rhombohedral bismuth selenide in R-3c, O_i⁰, 30-atom simulation cell by HSE06 -> calculated largest eigenvalue gap in the neighborhood of the Fermi level 1.069 eV, calculated HOMO-LUMO gap 1.069 eV; vs measured: undoped Bi2Se3 (tetradymite, R-3m): band gap = 0.27 eV (298 K)
cubic HfAuAl in F-43m by r²SCAN (remark: without LO-TO splitting) -> ω_max(Γ) 259 cm⁻¹
monoclinic Li2Mg3MnO6 in C2/m by r²SCAN+U -> density of states effective mass for electrons 1.5 m_0, NC (300 K) 4.8e+19 per cm³, splitting between the lowest CB and the next like-spin CB 0.56 eV, absolute energy difference between the majority- and minority-spin conduction band edges 1.24 eV, hole eff. mass 2.8 m_0, density of states effective mass of holes 5.1 m_0
amorphous Ge28Te45S17Se10 by r²SCAN+rVV10 (remark: a learned potential made the glass; this method failed its lab check; its conductivities tend to be low) -> AF thermal conductivity at 100 K 0.118 W/m·K, AF thermal conductivity at 150 K 0.124 W/m·K, AF thermal conductivity at 200 K 0.126 W/m·K, AF thermal conductivity at 250 K 0.127 W/m·K, AF thermal conductivity at 400 K 0.128 W/m·K, AF thermal conductivity at 500 K 0.129 W/m·K
HfGa23Al8Sb32 in Imm2 by r²SCAN+rVV10 (remark: the magnetic order is undecided) -> net magnetization 0.00 μB per atom
rhombohedral Na2Fe3Cl8 in R-3 by r²SCAN+U -> single-crystal elastic constant C11 51.3 GPa, single-crystal elastic constant C12 20.1 GPa, single-crystal elastic constant C13 15.7 GPa, single-crystal elastic constant C33 48.4 GPa, single-crystal elastic constant C44 7.3 GPa, single-crystal elastic constant C14 -2.6 GPa
tetragonal WFePt6 in P4/mmm by MACE-MPA-0 (machine-learned potential) -> volume per atom 15.3 Å3/atom
reidite (ZrSiO4) in I41/a, at 5 GPa by PBEsol -> lowest Γ-point phonon frequency excluding acoustic modes (imaginary reported as negative) 202.1 cm⁻¹, average electronic part of the relative permittivity 4.581, n_avg (long-wavelength limit, mean over directions) 2.140, optical birefringence (extraordinary minus ordinary) -0.009; vs measured: ZrSiO4 (phase not stated) at ambient pressure: electronic permittivity = 3.8 (refractive index squared); ZrSiO4 (zircon, I41/amd) at ambient pressure: refractive index = 1.95 (average), size of the birefringence = 0.059 (high-type zircon)
vacancy-ordered double perovskite cesium hexabromopalladate(IV) by r²SCAN+rVV10 -> occupation n_5p per Cs atom 6.0, mean energy of the filled cesium 5p states measured from the valence band edge -6.35 eV, occupation n_4d per Pd atom 8.5, mean energy of the filled palladium 4d states measured from the valence band edge -3.44 eV, occupation n_4p per Br atom 5.4, mean energy of the filled bromine 4p states measured from the valence band edge -1.40 eV
rhombohedral NpNBr in R-3m by r²SCAN+rVV10 -> volume per atom 21.4 Å3/atom
rhombohedral NaSc3S4 in R-3m by PBEsol -> calculated energy gap 0.00 eV
monoclinic La2Co2Si2C in C2/m by r²SCAN -> modulus of rigidity (G) 54.3 GPa, E-modulus 137 GPa, ν 0.26, density ρ 6.21 g/cc, incompressibility K 92.1 GPa, universal anisotropy index A^U 1.2
niobium tin carbide MAX phase by r²SCAN -> intraband plasma frequency 5.42 eV, root-mean-square Fermi velocity 6.66 ×10⁵ m/s, bulk resistivity × electron mean free path 11.8 ×10⁻¹⁶ Ω m², smallest intraband plasma frequency 3.82 eV, ωp,max 6.06 eV, figure of merit ρλ along the optimal transport axis 9.71 ×10⁻¹⁶ Ω m²
tetragonal CaHfPt2 in P4/mmm, (100) surface, a half layer of Pt termination above CaHf by r²SCAN -> work function 4.16 eV
Pd8CuAu3 in P1 by r²SCAN -> worst-axis ρ0λ 13.1 ×10⁻¹⁶ Ω m², degree of spin polarization of the current 34 %
cubic Rb2PdAuF6 in Fm-3m by LDA (remark: doubtful: a missing or small moment may come from starting with too little spin, or none) -> density of states within about 0.2 eV of the Fermi energy 0.289 states/eV per atom